{"formula": "PtS₂", "sg": "R3̄m, no. 166", "case": "gap: HSE06, wavelength: 589, thickness: 500", "xc": "r2SCAN with independent particles and HSE06's gap, where absorption reaches 1 per μm", "remark": "by direct transitions alone, 0.48 eV above the indirect gap", "threshold energy hν for an absorption coefficient of 1 per micron [eV]": 1.92}
{"formula": "SrSn₃S₄", "sg": "R3m, no. 160", "case": "gap: HSE06, wavelength: 589, thickness: 500", "xc": "r2SCAN with independent particles and HSE06's gap, where absorption reaches 1 per μm", "threshold energy hν for an absorption coefficient of 1 per micron [eV]": 1.51}